Calculations on S2 Sn3 Te4 (P3m1) (uniaxial [11-20] strain of +1.5%) with vdW-DF-C09 yield an electronic density of states near the Fermi level (within about 0.2 eV) of 0.409 states/eV per atom.
Calculations on Ni1 Si1 Zr4 (P4/mcc) with DFT (r2SCAN) yield a net spin moment of 0.00 μB per atom.
With r2SCAN+rVV10, we obtain for Ac1 Br1 F1 I1 (R3m) a NN Ac–F separation of 2.54 Å, a NN Br–F separation of 3.20 Å and a NN Ac–I separation of 3.42 Å.
With DFT-PBEsol, we obtain for Ba2ScLiO4 (P4/mmm) a lowest zone-center optical phonon frequency (negative if imaginary) of 68.43 cm-1, an average high-frequency dielectric constant of 4.363, a polarization-averaged long-wavelength refractive index of 2.089 and a double refraction (ne − no) of -0.120.
Calculations on Ag2 Au2 Zn5 (C2/m) with DFT (r2SCAN) yield a mean imaginary dielectric constant ε₂ due to interband transitions at wavelengths of 800 to 2500 nm of 49.
With hybrid DFT (HSE06), we obtain for Co8 N1 (Fm-3m) ([001], [110] shear strain component = +3%) (remark: doubtful: the cells may be in different spin or electronic states, so their differences needn't come from the stated change) an electronic density of states near the Fermi level (within about 0.2 eV) of 0.184 states/eV per atom, a spin polarization around the Fermi energy of -1.07 %, a maximum spin magnetic moment on a single atom of 2.130 μ_B, an energy difference ΔE with respect to the unstrained lattice of -59.72 meV per atom and a σ_shear of 3.010 GPa.
With DFT (r2SCAN), we obtain for Mg2 Sr1 Zn6 (Immm) a shear modulus μ of 18.1 GPa, a Young's modulus E of 47.3 GPa, a Poisson's ratio (μ) of 0.31, a calculated density of 4.80 g/cc, a modulus of hydrostatic compression of 32.7 GPa and a universal anisotropy factor AU of 5.9.
With hybrid DFT (HSE06), we obtain for Ce2 I6 K1 (P-31m) a maximum magnitude of the atomic-sphere moment μ(Ce) of 1.29 μ_B.
With r2SCAN+rVV10, we obtain for As1 S3 Te3 Y8 (R-3m) (remark: metallic, and in good metals electrons carry most of the heat) a B/G of 1.70, a longitudinal sound velocity of 4.92 km/s, a transverse elastic wave velocity vt of 2.83 km/s, a Debye velocity of 3.14 km/s, a Debye temperature θD of 315 K and a glass limit of κ_lat of 0.67 W m-1 K-1.
Calculations on SrAg2SnSe4 (I222) with r2SCAN+rVV10 yield a mean phonon frequency ⟨ω⟩ for Ag atoms of 77 cm-1, a mean phonon frequency ⟨ω⟩ for Sr atoms of 79 cm-1, a mean phonon frequency ⟨ω⟩ for Sn atoms of 145 cm-1 and a mean phonon frequency ⟨ω⟩ for Se atoms of 130 cm-1.
Calculations on Ge4 Hf2 Pd4 Sc1 (Immm) with DFT (r2SCAN) yield a number of electrons in occupied 4s states per Ge atom of 1.3, a centroid of the occupied Ge 4s PDOS (EF = 0) of -9.44 eV, a number of electrons in occupied 4p states per Ge atom of 3.1 and a centroid of the occupied Ge 4p PDOS (EF = 0) of -3.62 eV.
Calculations on Ag2 Br8 Na1 Tc1 (P2/m) with r2SCAN+rVV10 yield a NN Tc–Br separation of 2.51 Å, a NN Ag–Br separation of 2.65 Å and a NN Na–Br separation of 2.88 Å.
With DFT (r2SCAN), we obtain for Ga1 Gd3 O1 (Pm-3m) a plasma frequency of 2.30 eV, an RMS Fermi velocity of 3.18 ×10⁵ m/s and a ρ0 × λ of 31.7 ×10⁻¹⁶ Ω m².
Calculations on Ag1 Au5 Ca2 Pd2 (P4/mbm) with DFT (r2SCAN) yield an unscreened plasma energy of the conduction electrons of 4.61 eV, a minimum unscreened plasma energy over polarizations of 4.13 eV, a −ε1/ε2 at 633 nm of 0.52, a solar absorptance at zero transmittance of 35 %, a light transmittance τv of a 10 nm layer of 39 % and a width of the hyperbolic region of 0.00 eV.
Calculations on As1 Ca2 Pt6 (C2/m) with DFT (r2SCAN) yield a plasma frequency of 4.00 eV, an RMS Fermi velocity of 4.90 ×10⁵ m/s, a ρ0 × λ of 15.8 ×10⁻¹⁶ Ω m², a plasma frequency along the direction where it is lowest of 3.48 eV, a maximum plasma energy ħω_p of 4.65 eV and a resistivity–mean free path product along the best axis of 11.5 ×10⁻¹⁶ Ω m².
Calculations on Al1 Au1 Nb1 Ni1 (P4mm) with DFT (r2SCAN) yield a Fermi-level DOS including spin-orbit effects of 0.77 per eV per atom.
Calculations on antisite Sr on the Y sublattice (SrY) in F5 Sr1 Y1 (C2/c) (in the growth environment that most promotes this defect) with r2SCAN with HSE06 band edges (remark: further charges may be stable) yield a defect formation energy of the -1 charge state for EF at the valence band edge of 3.75 eV.
Calculations on Y2MgC (P63/mmc) with DFT (r2SCAN) yield a shear modulus μ of 28.9 GPa, a Young's modulus E of 73.5 GPa, a Poisson's ratio (μ) of 0.27, a calculated density of 3.71 g/cc, a modulus of hydrostatic compression of 53.2 GPa and a universal anisotropy factor AU of 1.4.
Calculations on Ag3 As2 Cs1 Rb2 (R-3m) with hybrid DFT (HSE06) yield a calculated bandgap of 1.96 eV.
With HSE06+SOC, we obtain for BaGe2P2 (P42mc) an undoped Seebeck coefficient at 600 K in the density-of-states scattering model of 726 μV/K and an undoped Seebeck coefficient at 900 K in the density-of-states scattering model of 473 μV/K.
Calculations on C1 Cu1 Nb2 S2 (P3m1) with DFT (r2SCAN) yield a resistivity ρ at 300 K of 65.9 μΩ·cm.
Calculations on a (10-10)-oriented surface of SbAs (antimony arsenide) (P6_3mc) with DFT (r2SCAN) yield a surface energy γ of 0.16 J/m².
Calculations on Ge1 Ti1 V1 (I4/mmm) with DFT (r2SCAN) yield a fractional change in magnetic moment per fractional change in volume of 8.05 and a modulus of hydrostatic compression of 143 GPa.
Calculations on Ba3NiNb2O9 (barium nickel niobate) (P-3m1) with DFT (r2SCAN) yield an a of 5.759 Å, a unit cell dimension c of 7.075 Å, a calculated density of 6.541 g/cc, a mean distance to the closest neighbouring atom of 2.161 Å, a shortest Ba–neighbor distance in the first coordination shell of 2.871 Å and a first-shell Ba bond distance (max.) of 2.899 Å. When Ba3NiNb2O9 (P-3m1) is measured, a = 5.755, c = 7.067 Å (1:2 ordered hexagonal perovskite) and the density is 6.554 g/cm³ (1:2 ordered hexagonal perovskite, theoretical density from lattice parameters).